Simulation summary

1. Li4RhH5 in I4/mmm: r²SCAN states at the Fermi level per eV per atom of its element (Rh 4d) 0.51, states at the Fermi level per eV per atom of its element (H 1s) 0.067
2. TaW2Mo3 in P4/mmm: r²SCAN states at the Fermi level per eV per atom of its element (Ta 5d) 0.27, states at the Fermi level per eV per atom of its element (W 5d) 0.22, states at the Fermi level per eV per atom of its element (Mo 4d) 0.51
3. Y2RhGeSi in C2/m: r²SCAN states at the Fermi level per eV per atom of its element (Y 4d) 0.55, states at the Fermi level per eV per atom of its element (Rh 4d) 0.45, states at the Fermi level per eV per atom of its element (Ge 4s) 0.013, states at the Fermi level per eV per atom of its element (Ge 4p) 0.18, states at the Fermi level per eV per atom of its element (Si 3p) 0.26
4. LaMgNiSn2 in P4/nmm: r²SCAN states at the Fermi level per eV per atom of its element (La 5d) 0.46, states at the Fermi level per eV per atom of its element (La 4f) 0.080, states at the Fermi level per eV per atom of its element (Ni 3d) 0.54, states at the Fermi level per eV per atom of its element (Sn 5s) 0.034, states at the Fermi level per eV per atom of its element (Sn 5p) 0.29